Computed values

When CB electrons in Bi2Sn2Te5 (space group P-3m1) is calculated with HSE06 + SOC, the maximum S²σ/τ at 300 K is 2.6 ×10¹⁰ W/(m K² s), the maximum S²σ/τ at 600 K is 11 ×10¹⁰ W/(m K² s) and the maximum S²σ/τ at 900 K is 28 ×10¹⁰ W/(m K² s).

When CB electrons in C20H12FeN8Pd (space group P-1) is calculated with r2SCAN + SOC (remark: The undoped crystal's own electrons and holes change the coefficient by 10 μV/K or more up to 10¹⁸ per cm³ at 900 K, and the second set's often at heavier doping and lower temperature too. Those values hang on the gap, and on giving electrons and holes the same relaxation time. r2SCAN usually makes a gap too narrow; The electrons are so heavy that they may hop rather than move in bands, which the calculation assumes), the maximum S²σ/τ at 300 K is 1.7 ×10¹⁰ W/(m K² s), the maximum S²σ/τ at 600 K is 0.99 ×10¹⁰ W/(m K² s) and the maximum S²σ/τ at 900 K is 0.83 ×10¹⁰ W/(m K² s).

When p-type conduction in CaSc2O4 (space group Fd-3m) is calculated with r2SCAN + SOC, the maximum S²σ/τ at 300 K is 40 ×10¹⁰ W/(m K² s), the maximum S²σ/τ at 600 K is 53 ×10¹⁰ W/(m K² s) and the maximum S²σ/τ at 900 K is 52 ×10¹⁰ W/(m K² s).

We ran r2SCAN + SOC on CB electrons in Rb2Pt(CN)4 (space group Imma) and found that its maximum S²σ/τ at 300 K is 8.0 ×10¹⁰ W/(m K² s), its maximum S²σ/τ at 600 K is 19 ×10¹⁰ W/(m K² s) and its maximum S²σ/τ at 900 K is 26 ×10¹⁰ W/(m K² s).

We ran r2SCAN + SOC on CB electrons in MgCdSe2 (space group P-4m2) and found that its maximum S²σ/τ at 300 K is 1.7 ×10¹⁰ W/(m K² s), its maximum S²σ/τ at 600 K is 4.6 ×10¹⁰ W/(m K² s) and its maximum S²σ/τ at 900 K is 8.2 ×10¹⁰ W/(m K² s).

We ran r2SCAN + SOC on p-type conduction in Mg(NO3)2·2H2O (space group P21/c) (remark: The holes are so heavy that they may hop rather than move in bands, which the calculation assumes) and found that its maximum S²σ/τ at 300 K is 12 ×10¹⁰ W/(m K² s), its maximum S²σ/τ at 600 K is 12 ×10¹⁰ W/(m K² s) and its maximum S²σ/τ at 900 K is 11 ×10¹⁰ W/(m K² s).

We ran HSE06 on electrons in NaDyS2 (space group R-3m) and found that its maximum S²σ/τ at 300 K is 12 ×10¹⁰ W/(m K² s), its maximum S²σ/τ at 600 K is 33 ×10¹⁰ W/(m K² s) and its maximum S²σ/τ at 900 K is 61 ×10¹⁰ W/(m K² s).

When holes in CaF2 (space group Fm-3m) is calculated with HSE06 + SOC, the maximum S²σ/τ at 300 K is 39 ×10¹⁰ W/(m K² s), the maximum S²σ/τ at 600 K is 78 ×10¹⁰ W/(m K² s) and the maximum S²σ/τ at 900 K is 100 ×10¹⁰ W/(m K² s).

When CB electrons in Zr2Ni2InBi (space group I-42d) is calculated with r2SCAN + SOC (remark: The undoped crystal's own electrons and holes change the coefficient by 10 μV/K or more up to 10¹⁹ per cm³ at 600 K and up to 10²⁰ at 900 K, and the second set's often at heavier doping and lower temperature too. Those values hang on the gap, and on giving electrons and holes the same relaxation time. HSE06 gives these bands a gap of 0.50 eV), the maximum S²σ/τ at 300 K is 15 ×10¹⁰ W/(m K² s), the maximum S²σ/τ at 600 K is 35 ×10¹⁰ W/(m K² s) and the maximum S²σ/τ at 900 K is 58 ×10¹⁰ W/(m K² s).

We ran r2SCAN + SOC on p-type conduction in Sr7W4O19 (space group C2/m) (remark: The holes are so heavy that they may hop rather than move in bands, which the calculation assumes) and found that its maximum S²σ/τ at 900 K is 8.0 ×10¹⁰ W/(m K² s).

We ran r2SCAN + SOC on p-type conduction in SrCuAs (space group P63/mmc) (remark: The undoped crystal's own electrons and holes change the coefficient by 10 μV/K or more up to 10¹⁹ per cm³ at 300 K, up to 10¹⁹ at 600 K and up to 10²⁰ at 900 K, and the second set's often at heavier doping and lower temperature too. Those values hang on the gap, and on giving electrons and holes the same relaxation time. r2SCAN usually makes a gap too narrow. HSE06 gives these bands a gap of 0.49 eV) and found that its peak thermoelectric power factor per relaxation time at 300 K for a thermopower magnitude of 100 μV/K or more is 4.8 ×10¹⁰ W/(m K² s) and its peak thermoelectric power factor per relaxation time at 900 K for a thermopower magnitude of 100 μV/K or more is 23 ×10¹⁰ W/(m K² s).

When holes in Sr5Si2N6 (space group C2/c) is calculated with r2SCAN + SOC, the maximum S²σ/τ at 300 K is 6.0 ×10¹⁰ W/(m K² s).

We ran r2SCAN + SOC on p-type conduction in Sr3WN4 (space group Pmn21) and found that its peak thermoelectric power factor per relaxation time at 300 K for a thermopower magnitude of 100 μV/K or more is 7.0 ×10¹⁰ W/(m K² s).

When CB electrons in TlSe-type InTe is calculated with HSE06 + SOC, the peak thermoelectric power factor per relaxation time at 300 K for a thermopower magnitude of 100 μV/K or more is 11 ×10¹⁰ W/(m K² s) and the peak thermoelectric power factor per relaxation time at 600 K for a thermopower magnitude of 100 μV/K or more is 37 ×10¹⁰ W/(m K² s).

We ran HSE06 + SOC on p-type conduction in B2CS (space group I-42d) and found that its maximum S²σ/τ at 300 K is 8.3 ×10¹⁰ W/(m K² s), its maximum S²σ/τ at 600 K is 27 ×10¹⁰ W/(m K² s) and its maximum S²σ/τ at 900 K is 56 ×10¹⁰ W/(m K² s).

We ran HSE06 + SOC on CB electrons in LiSrAl3N4 (space group P-1) and found that its peak thermoelectric power factor per relaxation time at 300 K for a thermopower magnitude of 100 μV/K or more is 3.3 ×10¹⁰ W/(m K² s) and its peak thermoelectric power factor per relaxation time at 600 K for a thermopower magnitude of 100 μV/K or more is 26 ×10¹⁰ W/(m K² s).